formula & symmetry & case & functional & remark & result \\
\hline
intermetallic Sr₂MgCuZn₂ & Ibam, orthorhombic & - & DFT (r2SCAN) & - & electric field gradient (EFG) Vzz at strontium nuclei -3.12 ×10²¹ V/m²; ηQ(Sr) 0.07; Sr NQCC (absolute value) 23.0 MHz; maximum strontium nuclear quadrupole resonance (NQR) frequency 3.83 MHz; electric field gradient (EFG) Vzz at magnesium nuclei 1.34 ×10²¹ V/m²; ηQ(Mg) 0.38 \\
Mo2RhIr5 & Amm2 & - & DFT (r2SCAN) & - & free-carrier plasma energy without interband screening 5.18 eV; smallest principal Drude plasma energy ħω_p 4.97 eV; opaque-surface solar absorptance α_sol 35 %; light transmittance τv of a 10 nm layer 9 %; width of the energy range where the principal components of Re ε differ in sign 0.00 eV; mean imaginary dielectric constant ε₂ due to interband transitions at wavelengths of 800 to 2500 nm 50 \\
okayamalite (Ca₂SiB₂O₇) & - & B on the Si site & r2SCAN with HSE06 band edges & further charges may be stable & acceptor ionization energy (-/0) 1.74 eV; (-/0) charge transition level below the CBM 5.98 eV \\
RbI₃ (rubidium iodide) & Pnma, orthorhombic & missing I atom, Wyckoff 4c, x = 0.34, y = 0.25, z = 0.35, at equilibrium with the competing phases the host would decompose into & r2SCAN+rVV10 with HSE06 band edges & From another starting structure this defect rearranged the whole cell, so a lower form exists, its energies are upper limits, and its levels may be wrong & formation energy ΔEf with the Fermi level at the center of the bandgap 0.84 eV \\
AgScHfS4 & Imma & electrons & HSE06 + spin-orbit coupling & - & (PF/τ)_max (300 K, abs(S) ≥ 100 μV/K) 3.5 ×10¹⁰ W/(m K² s); (PF/τ)_max (600 K, abs(S) ≥ 100 μV/K) 25 ×10¹⁰ W/(m K² s) \\
Fe₅Si₃ (iron silicide) & Pbam, orthorhombic & - & DFT (r2SCAN) & - & per-atom electron population of the occupied Fe(3d) states 6.9; normalized first moment of the occupied Fe 3d projected density of states about EF -2.74 eV; per-atom electron population of the occupied Si(3p) states 3.0; normalized first moment of the occupied Si 3p projected density of states about EF -4.97 eV \\
intermetallic VIrPd₂ & Ama2, orthorhombic & - & DFT (r2SCAN) & - & dNN(V–Ir) 2.64 Å; shortest Pd–Pd bond length 2.67 Å \\
nadorite (PbSbO₂Cl) & - & - & DFT (r2SCAN) & - & enthalpy of formation -1.45 eV atom⁻¹ \\
Bi₂Ti₂O₇ (bismuth titanium oxide) & C2/m, monoclinic & missing Ti atom, Δμ at the growth limit of lowest defect ΔHf & r2SCAN with HSE06 band edges & further charges may be stable & ΔEf(q = -4) with the Fermi energy at the VBM 9.92 eV \\
FeNi14Sb & P4/mmm & - & DFT (r2SCAN) & - & mean Bader atomic volume of iron 10.4 Å³; mean Bader atomic volume of nickel 10.9 Å³; mean Bader atomic volume of antimony 15.3 Å³ \\
Al2Se3 & Cc & - & DFT (r2SCAN) & signs depend on the cell's orientation & electro-optic tensor element r11 0.30 pm/V; electro-optic tensor element r31 -0.23 pm/V; electro-optic tensor element r62 -0.04 pm/V; electro-optic tensor element r21 0.04 pm/V \\
Hg₀.₇₄₅Mg₀.₂₅₅S & F-43m, cubic & random solid solution & r2SCAN+rVV10 & - & mixing energy 6.0 meV atom⁻¹; Ω (regular solution model) 0.063 eV per shared site; density ρ 6.30 g/cm^3; V/V_Vegard − 1 -0.2 % \\
InSe3 & P1 & - & r2SCAN+rVV10 & - & me* 0.54 m0 \\
MoRh2Zn & P4/mmm & - & DFT (r2SCAN) & - & phonon energy at which the cumulative resistivity at 77 K reaches 50% of its total 16 meV \\
K2Ca3Si3O10 & C2/c & - & r2SCAN + spin-orbit coupling & - & SOC-induced valence-band spin splitting 0.00 meV; valence-band linear Rashba/Dresselhaus spin-splitting coefficient 0.00 eV Å; conduction-band spin splitting 0.00 meV; k-linear conduction-band spin-splitting coefficient 0.00 eV Å \\
BaCu₂SnSeS₃ & P1, triclinic & hole-type charge carriers & r2SCAN + spin-orbit coupling & The undoped crystal's own electrons and holes change the coefficient by 10 μV/K or more up to 10¹⁸ per cm³ at 900 K, and the second set's often at heavier doping and lower temperature too. Those values hang on the gap, and on giving electrons and holes the same relaxation time. r2SCAN usually makes a gap too narrow. HSE06 gives these bands a gap of 1.97 eV & Seebeck coefficient S at T = 600 K and doping concentration 1e+18 cm⁻³ 723 uV/K; Seebeck coefficient S at T = 600 K and doping concentration 1e+19 cm⁻³ 525 uV/K; Seebeck coefficient S at T = 600 K and doping concentration 1e+20 cm⁻³ 330 uV/K; Seebeck coefficient S at T = 600 K and doping concentration 1e+21 cm⁻³ 153 uV/K \\
Y₇Ni₂TeSe & Imm2, orthorhombic & under uniaxial strain of -1% in the [001] direction & SOGGA & doubtful: the average over energy may be far from the value at the Fermi level itself, and can even change the other way & DOS within ~0.4 eV of EF 0.938 states/eV per atom \\
Na₃Tl₃VCl₈ (sodium thallium vanadium chloride) & R-3m, rhombohedral & - & r2SCAN+U+rVV10 shifted to the HSE06 gap & - & calculated absorption threshold measured from the band-gap energy 2.22 eV; threshold energy for direct absorption of 10 per micrometer 4.86 eV; optical absorption coefficient for vertical transitions at a wavelength of 589 nm 0.00 per μm; limiting efficiency of a 0.5-micrometre-thick solar cell based on the direct absorption spectrum 2.0 % \\
BaLaAlS₄ (barium lanthanum aluminum sulfide) & P2₁/m, monoclinic & - & r2SCAN+rVV10 & elastically unstable & C46 -6.0 GPa \\
La₂ZrIr₄Ge₃ (lanthanum zirconium iridium germanide) & P-4m2, tetragonal & - & DFT (r2SCAN) & - & C11 226 GPa; C12 118 GPa; C13 120 GPa; C33 227 GPa; C44 49.8 GPa; C66 75.9 GPa \\
CaThH₄ (calcium thorium hydride) & P4/mmm, tetragonal & spin-orbit: if heavy & the bands' velocities (r2SCAN, with PBEsol's spin-orbit correction) & - & plasma frequency ωp (r²SCAN, with any spin-orbit correction) 3.72 eV \\
YbReO₃ (ytterbium rhenium oxide) & Pnma, orthorhombic & - & DFT (r2SCAN) & - & volume 11.7 A^3/atom \\
MgPbTi₂O₆ (magnesium lead titanium oxide) & Pmm2, orthorhombic & - & DFT-PBEsol & - & minimum optical phonon frequency ω_min at the Γ point (imaginary modes negative) 72.73 cm^-1 \\
Li₂BeGeS₄ & I-4, tetragonal & - & DFT (r2SCAN) & - & C16 -0.9 GPa \\
La₂YSb₂ (lanthanum yttrium antimonide) & P4/mbm, tetragonal & - & r2SCAN+rVV10 & - & enthalpy of formation -1.23 eV atom⁻¹ \\
intermetallic Ba₆Sr₃Mg & P2₁/m, monoclinic & - & DFT (r2SCAN) & - & d ln M/d ln V -0.02; bulk modulus 10.1 GPa \\
MnPd4H & Cmmm & double counting: fixed, bands: r2scan, kelvin: 600 & r2SCAN+DMFT at 600 K with a fixed double counting, paramagnetic & - & band gap of the paramagnetic state from DMFT 0.0 eV; DMFT long-time local moment along one axis in the paramagnetic state, maximum over sites 4.22 μB; largest instantaneous local magnetic moment along one axis from DMFT 4.29 μB \\
GeTaF7 & P21 & - & r2SCAN+rVV10 & - & ionization potential (IP) of the isolated layer 8.21 eV; monolayer electron affinity χ 3.08 eV; layer thickness d (between outermost atomic centres) 3.60 Å; d_interlayer (bulk) 4.86 Å; shortest interatomic distance between layers 2.56 Å \\
V₂Fe₂C (vanadium iron carbide) & P4/nmm, tetragonal & - & DFT (r2SCAN) & - & bulk modulus B 183 GPa \\
intermetallic LaAgAl₃ & I-4m2, tetragonal & - & DFT (r2SCAN) & - & Re εr at 633 nm wavelength 2.6; imaginary part of the dielectric constant at a wavelength of 633 nm 25 \\
intermetallic ScRh₂ & Fd-3m, cubic & - & DFT (r2SCAN) & - & enthalpy of formation -0.73 eV atom⁻¹ \\
SrLaMnRuO₆ & Pc, monoclinic & - & r2SCAN+U & - & net magnetic moment μ 0.20 Bohr magnetons per atom \\